revTPSS run on orthorhombic Th2Se5 (Pbcn, #60) finished: conventional cell volume (28 atoms) = 678.7 Å³
r²SCAN run on trigonal Hg5ZnS2Te4 (P3m1, #156) finished: unit cell volume (12 atoms) = 373.4 Å³, volume per atom = 31.11 Å³